[DFT (r2SCAN)] Ta2VIr (space group P42/mmc): E_form = -0.5 eV/atom
[r2SCAN+rVV10] GeIrTe4 (space group C2/m): Im ε_inter at ħω = 0.5 eV = 30, Im ε_inter at ħω = 0.75 eV = 26, Im ε_inter at ħω = 1 eV = 28, Im ε_inter at ħω = 1.25 eV = 29, Im ε_inter at ħω = 1.5 eV = 29, Im ε_inter at ħω = 2 eV = 23
[DFT (r2SCAN)] Hf4Nb4ZnIn (space group Cmmm): E_form = -0.1 eV/atom
[N12] Sr2AgZn (space group P4/mmm), neutral Ag_i, 32-atom cell, from the pure elements (remark: doubtful: it includes the strain energy of another functional's geometry): E_f = 0.9 eV
[DFT (r2SCAN)] Ba5Nb4O15 (space group P-3m1), (0001) surface, ending in Ba over 3 O, from the bulk band edges: CBM depth below vacuum = 2.0 eV
[DFT (r2SCAN)] (CoxCu1−x)2MnSn (x = 0.25) (space group Fm-3m), randomly substituted solid solution: mixing energy per atom (ΔE_mix) = 4.2 meV/atom, regular-solution coefficient of the mixing energy = 0.045 eV per shared site, total spin moment per atom = 1.18 Bohr magnetons per atom, density ρ = 8.53 g cm⁻³, unit-cell volume increase over the Vegard value = 0.5 %
[r2SCAN + SOC] V2Co3Si (space group P6_3/mmc): mL(V) with spins along the c direction = -0.012 μ_B, V orbital moment for magnetization along the a axis = -0.010 μ_B, Co orbital moment for magnetization along the a axis = 0.033 μ_B
[DFT (r2SCAN)] LaCu2Zn (space group P6_3/mmc): E_form = -0.2 eV/atom